{"formula": "Co2NNiPt", "sg": "P4/mmm", "xc": "DFT (r2SCAN)", "unit cell volume [Å³]": 54.60, "number of atoms in the cell": 5}
{"formula": "CuO14S2Te2Y2", "sg": "P-1", "xc": "SevenNet-l3i5 (machine-learned potential)", "unit cell volume (21 atoms) [Å³]": 290.2}
{"formula": "Y4Co7Sn6", "sg": "Im-3m", "xc": "DFT (r2SCAN)", "unit cell volume (Z = 2) [Å³]": 640.6, "volume per atom [Å³]": 18.84}
{"formula": "MgPb2S2Se2Sn", "sg": "P2/m", "xc": "vdW-DF3-opt1", "unit cell volume [Å³]": 199.1, "number of formula units Z": 1, "volume per atom [Å³]": 24.89}
{"formula": "CsH2K4RbTe2", "sg": "I4/mmm", "xc": "PET-MAD-S 1.6 (machine-learned potential)", "unit cell volume [Å³]": 657.9, "number of formula units Z": 2, "volume per atom [Å³]": 32.89}
{"formula": "AuCu2Pd", "sg": "R3m", "xc": "N12", "unit cell volume (hexagonal axes, 12 atoms) [Å³]": 169.1}
{"formula": "AsAu2Cs4P", "sg": "Amm2", "xc": "TM", "unit cell volume [Å³]": 543.7, "number of formula units Z": 2, "volume per atom [Å³]": 33.98}
{"formula": "AuNiTaTi", "sg": "P4mm", "xc": "DFT (r2SCAN)", "unit cell volume (4 atoms) [Å³]": 61.68, "volume per atom [Å³]": 15.42}
{"formula": "NPd2Sr2", "sg": "Pmmm", "xc": "DFT (r2SCAN)", "unit cell volume (5 atoms) [Å³]": 108.1}
{"formula": "NaP2S6Sm", "sg": "P2_1/c", "xc": "vdW-DF-cx", "unit cell volume [Å³]": 859.2, "number of atoms in the cell": 40}
{"formula": "CdGeRb2Te4", "sg": "I-42m", "xc": "r²SCAN+rVV10", "unit cell volume [Å³]": 557.0, "number of formula units Z": 2}
{"formula": "Ca7LiO12V4", "sg": "P3m1", "xc": "hybrid DFT (HSE06)", "unit cell volume [Å³]": 288.0, "number of formula units Z": 1}
{"formula": "MoSi3", "sg": "Pmma", "xc": "DFT (r2SCAN)", "unit cell volume (80 atoms) [Å³]": 1189}
{"formula": "BiLa2", "sg": "I4/mmm", "xc": "AM05", "unit cell volume [Å³]": 402.2, "number of atoms in the cell": 12}
{"formula": "Bi2MgSn", "sg": "I-42d", "xc": "PET-OMAD-S (machine-learned potential)", "unit cell volume (16 atoms) [Å³]": 596.7}
{"formula": "Ba2NbS6Ti", "sg": "P-3m1", "xc": "DFT (PBEsol)", "unit cell volume [Å³]": 222.5, "number of atoms in the cell": 10, "volume per atom [Å³]": 22.25}
{"formula": "RhScZn4", "sg": "F-43m", "xc": "DFT (r2SCAN)", "unit cell volume [Å³]": 343.9, "number of atoms in the cell": 24}
{"formula": "ordered GaP0.25As0.75", "sg": "Amm2", "xc": "PET-MAD-S 1.6 (machine-learned potential)", "unit cell volume [Å³]": 354.5, "number of atoms in the cell": 16}
{"formula": "BCr2Ga", "sg": "P6_3/mmc", "xc": "DFT (PBEsol)", "unit cell volume (Z = 2) [Å³]": 88.80}
{"formula": "AgPt2Sc", "sg": "P4/mmm", "xc": "DFT (PBEsol)", "unit cell volume (Z = 1) [Å³]": 63.74, "volume per atom [Å³]": 15.93}
{"formula": "Al4NSb3", "sg": "Cm", "xc": "SevenNet-l3i5 (machine-learned potential)", "unit cell volume [Å³]": 413.9, "number of atoms in the cell": 16}
{"formula": "rocksalt silver monochloride", "sg": "Fm-3m", "xc": "MACE-MPA-0+D3(BJ) (machine-learned potential)", "unit cell volume [Å³]": 168.7, "number of formula units Z": 4}
{"formula": "CSnTi3", "sg": "P4/mbm", "xc": "r²SCAN+SOC", "unit cell volume [Å³]": 151.4, "number of formula units Z": 2}
{"formula": "BrF8Sb", "sg": "Pcca", "xc": "r²SCAN+rVV10", "unit cell volume (40 atoms) [Å³]": 595.6}
{"formula": "Pt11PS24", "sg": "R-3", "xc": "rev-vdW-DF2", "unit cell volume (hexagonal axes) [Å³]": 1974, "number of atoms in the cell": 108, "volume per atom [Å³]": 18.28}
{"formula": "Br6LiSb", "sg": "C2/m", "xc": "r²SCAN+rVV10", "unit cell volume [Å³]": 573.1, "number of formula units Z": 2, "volume per atom [Å³]": 35.82}
{"formula": "CsDyS2", "sg": "P6_3/mmc", "xc": "r²SCAN+rVV10", "unit cell volume [Å³]": 227.5, "number of atoms in the cell": 8}
{"formula": "F6K2LiRh", "sg": "Fm-3m", "xc": "DFT (PBEsol)", "unit cell volume [Å³]": 515.5, "number of formula units Z": 4}
{"formula": "BaNiS3", "sg": "P6_3/mmc", "xc": "PET-OMAD-S (machine-learned potential)", "unit cell volume (Z = 2) [Å³]": 203.3}
{"formula": "YIrS3", "sg": "Pnma", "xc": "DFT (r2SCAN)", "unit cell volume [Å³]": 366.2, "number of atoms in the cell": 20, "volume per atom [Å³]": 18.31}
{"formula": "CaSr4Zn", "sg": "P4/mmm", "xc": "PET-MAD-S 1.6 (machine-learned potential)", "unit cell volume [Å³]": 266.3, "number of atoms in the cell": 6, "volume per atom [Å³]": 44.38}
{"formula": "scandium orthoniobate", "sg": "P2_1", "xc": "DFT (PBEsol)", "unit cell volume [Å³]": 129.1, "number of atoms in the cell": 12, "volume per atom [Å³]": 10.76}